Ta6Si5 (Ibam) / r2SCAN / magnetic moment: 0.00 μB/formula unit
MnP-type IrSi (Pnma) / r2SCAN / magnetic moment: 0.00 μB/formula unit
La2Ga2P (R-3m) / r2SCAN+rVV10 / magnetic moment: 0.00 μB/formula unit
Ag4CdFe2SnO8 (P1) / r2SCAN / magnetic moment: 0.00 μB/formula unit
RhBe2 (Cmcm) / r2SCAN / magnetic moment: 0.00 μB/formula unit
RbCaSb (P4/nmm) / r2SCAN / magnetic moment: 0.00 μB/formula unit
L10 NiPt (P4/mmm) / optB86b-vdW / magnetic moment: 1.05 μB/formula unit
RuCo2 (P-3m1) / PBEsol (remark: not the ground state) / magnetic moment: 2.6 μB/formula unit